DFT results

TiPt5 [Cmmm]
functional: r2SCAN
interband ε2 at 0.5 eV: 103
interband ε2 at 0.75 eV: 49
interband ε2 at 1 eV: 39
interband ε2 at 1.25 eV: 36
interband ε2 at 1.5 eV: 37
interband ε2 at 2 eV: 43

PdAu4Zn [C2/m]
functional: r2SCAN
resistivity × MFP, worst axis: 11.7 ×10⁻¹⁶ Ω m²

orthorhombic Au4InSn3 intermetallic [Pmm2], lattice fixed to that of Au4AgSn3
functional: r2SCAN
calculated VBM–CBM gap: 0.00 eV

cadmium selenide (110) (F-43m) with a copper gallium oxide (01-12) (R-3m) overlayer
functional: r2SCAN+rVV10
work of interfacial separation: 0.73 J m⁻²
shortest interatomic distance across the interface: 2.46 angstrom
potential step due to the interface dipole: -0.38 eV

ThPtIn [P-62m]
functional: r2SCAN
average volume per atom: 23.3 Å3/atom

triclinic GaPSeS3 [P1], Se_Ga, in the growth environment that most promotes this defect
functional: r2SCAN with HSE06 band edges
defect formation enthalpy with the Fermi energy at midgap: 1.73 eV

zinc telluride (110) (F-43m)/AlInAs2(100) (P-4m2) [zincblende (110)], lattice match 3
functional: r2SCAN+rVV10
remark: this method missed its lab check
valence band discontinuity ΔEv (positive if higher in ZnTe): 0.02 eV
conduction band discontinuity ΔEc (positive if higher in ZnTe): 0.48 eV

cubic HfRhIrIn intermetallic [F-43m]
functional: r2SCAN
ΔHf: -0.79 eV/atom

monoclinic PtTeSe4 [C2/m], V_Se, 4i site at (0.13, 0, 0.35), under the growth conditions most favorable for the defect
functional: r2SCAN+rVV10 with HSE06 band edges
remark: further charges may be stable
formation energy (charge 0, Fermi level at VBM): 0.85 eV

zinc sulfide (0001)A (P63mc) [4H polytype] with a gallium selenide (0001) (P63/mmc) overlayer
functional: r2SCAN+rVV10
work of interfacial separation: 0.19 J m⁻²
shortest interatomic distance across the interface: 3.34 angstrom
potential step due to the interface dipole: 0.02 eV

rhombohedral FeSb3P6O24 [R3]
functional: r2SCAN+U
VB effective density of states at 300 K: 8.7e+20 cm^-3
E(VB) − E(VB−1) in the spin channel of the valence-band maximum: 0.00 eV
depth of the opposite-spin valence-band top below the VBM: 0.13 eV

orthorhombic cesium tungsten sulfide (Cs2WS4) [Pnma]
functional: HSE06+D3
calculated VBM–CBM gap: 3.01 eV

orthorhombic LaPTe [Pnma]
functional: r2SCAN+rVV10
mean atoms-in-molecules (AIM) basin volume for La: 21.5 Å^3
mean atoms-in-molecules (AIM) basin volume for P: 24.2 Å^3
mean atoms-in-molecules (AIM) basin volume for Te: 36.2 Å^3

orthorhombic Ni5Cu2Al intermetallic [Pbam]
functional: r2SCAN
resistivity × MFP, worst axis: 12.4 ×10⁻¹⁶ Ω m²
transport spin polarization Pt: 36 %

rhombohedral Sc2Co3Ga intermetallic [R-3m]
functional: r2SCAN+rVV10
density of states within about 0.2 eV of the Fermi energy: 1.131 states/eV per atom

triclinic Ba2FeB2O6 [P-1], temperature: 300 K
functional: r2SCAN+U
median mean free path Λ of thermal energy carriers: 12 nm
median group velocity of heat-carrying phonons: 2.3 km s⁻¹
median phonon lifetime (heat-carrying modes): 4.6 ps

cubic barium manganese tin oxide (Ba4MnSn3O12) [Im-3m], temperature: 600 K
functional: r2SCAN+U
phonon frequency below which 50% of the heat is carried for a grain size of 100 nm: 81 cm⁻¹
phonon frequency below which 90% of the heat is carried for a grain size of 100 nm: 266 cm⁻¹

zinc-blende CoN, P = 3 GPa
functional: vdW-DF
density of states within about 0.2 eV of the Fermi energy: 0.772 states/eV per atom
average vF: 4.770 10⁵ m/s

hexagonal titanium cobalt germanide (TiCoGe) [P-62m], biaxially strained by +3.6% in the (0001) plane, cell otherwise fixed
functional: PBEsol
wavenumber of the lowest-lying optical phonon at the Brillouin zone centre (negative if imaginary): -55.39 cm⁻¹

trigonal Pr2O2S [P-3m1], biaxially strained by +1.5% in the (11-20) plane, cell otherwise fixed
functional: SevenNet-l3i5 (machine-learned potential)
strain energy Es: 6.067 meV/atom
mean in-plane stress (negative in compression): 3.260 GPa

monoclinic TmErO2Se [P21/m]
functional: r2SCAN
ΔHf: -3.49 eV/atom

Nd2CuGe2O8 [Cm]
functional: r2SCAN
C44: 55.8 GPa
C55: 52.2 GPa
C66: 31.2 GPa
C15: -17.0 GPa
C25: -2.8 GPa
C35: -34.6 GPa

tetragonal CoNi3Ga4 intermetallic [I4/mmm]
functional: r2SCAN
logarithmic volume derivative of the magnetic moment: 1.11
bulk modulus: 172 GPa

monoclinic Mg3In4Sn4 intermetallic [C2/m]
functional: r2SCAN
width of the photon-energy range with hyperbolic dispersion: 0.00 eV
average interband contribution to Im(ε) in the 800–2500 nm range: 80